DFT results

PbFeCl5 (C2/c, monoclinic) was studied in HSE, where its theoretical band gap equals 1.93 eV.

NaPrGeTeS2 (P3m1, trigonal) was studied in r2SCAN+rVV10 (remark: 4f levels left out), where its theoretical band gap equals 1.37 eV.

Within GGA-PBEsol, Li3MoO3F3 (R3, rhombohedral) is found to have a theoretical band gap of 4.03 eV.

Within HSEsol, CaAl2Sb2O7 (R32) is found to have a theoretical band gap of 4.21 eV.

SbRhF6 (R-3, rhombohedral) was studied in HISS, where its theoretical band gap equals 4.02 eV.

Within PBEsol+SOC, CrMn2AlB4 (Pmmm, orthorhombic) is found to have a theoretical band gap of 0.00 eV.

ZnGa2SiAs4 (I-42m, tetragonal) (-1% biaxial strain in the (100) plane) was studied in OFR2, where its theoretical band gap equals 1.09 eV.

ZnSeBr (P2/m) was studied in HSE, where its theoretical band gap equals 2.53 eV.

Within HSE, ZnSiN2 (R-3m) is found to have a theoretical band gap of 3.76 eV.

Within HSE, ZrO2 (Pca21) is found to have a theoretical band gap of 5.52 eV. In experiments on ZrO2 (phase not stated), the band gap is 5.8 eV.

Within r2SCAN+rVV10, Mg2Cd2Hg2S4TeSe (Cm) (2 + 2 superlattice) is found to have a theoretical band gap of 1.07 eV.

Within PBEsol+U+SOC, SmIr3B (Pm-3m, cubic) (-1.5% biaxial strain in the (001) plane) is found to have a theoretical band gap of 0.00 eV.

Within GGA-PBEsol, PbLa3Te4 (Cmmm, orthorhombic) is found to have a theoretical band gap of 0.00 eV.

Within r²SCAN, K2PbMgO4 (P2/m, monoclinic) is found to have a theoretical band gap of 1.98 eV.

Within HSE, Fe(OH)Br (C2/m, monoclinic) is found to have a theoretical band gap of 3.88 eV.

Sc3Ru2Cu (Cmmm, orthorhombic) was studied in r²SCAN, where its theoretical band gap equals 0.00 eV.

MgLi2SiSe4 (I-42m) was studied in HSE, where its theoretical band gap equals 3.36 eV.

Within HSE, Na4GeS4 (P-421c, tetragonal) is found to have a theoretical band gap of 3.55 eV.

Within r²SCAN, Y4BSeS2 (Imma) (Imma order with 46% unlike pairs) is found to have a theoretical band gap of 0.00 eV.

C2H2N4O12 (P21/c) was studied in r2SCAN+D3(BJ), where its theoretical band gap equals 4.52 eV.

Within r2SCAN+rVV10, Al2Se2S (Cc, monoclinic) is found to have a theoretical band gap of 3.25 eV.

Within HSE, KAlSnS4 (I-4, tetragonal) is found to have a theoretical band gap of 4.03 eV.

Within r²SCAN, ScCuTe2 (P-421m, tetragonal) is found to have a theoretical band gap of 0.54 eV.

Within optB88-vdW, Sc2CI2 (P-3m1, trigonal) (-1.5% biaxial strain in the (0001) plane, other dimensions held) is found to have a theoretical band gap of 0.00 eV.

Zr7NbC8 (Fm-3m, cubic) was studied in r²SCAN, where its theoretical band gap equals 0.00 eV.

Ba2N2At (C2/c, monoclinic) was studied in HSE, where its theoretical band gap equals 0.48 eV.

LaBi3S6 (P21/m, monoclinic) was studied in HSE, where its theoretical band gap equals 1.88 eV.

Li2ZnSe2 (P3m1, trigonal) was studied in HSE, where its theoretical band gap equals 2.51 eV.

MnGe4S5 (I4) (spins alternating (001) planes) was studied in CAM-B3LYP, where its theoretical band gap equals 3.55 eV.

Within HSE, H2I3 (Fdd2, orthorhombic) is found to have a theoretical band gap of 0.00 eV.

Within HSE, Tl2MnUSe4 (P2/m) is found to have a theoretical band gap of 1.11 eV.

Within HSE12, GaSCl (Amm2, orthorhombic) (+1.5% biaxial strain in the (001) plane, other dimensions held) is found to have a theoretical band gap of 4.14 eV.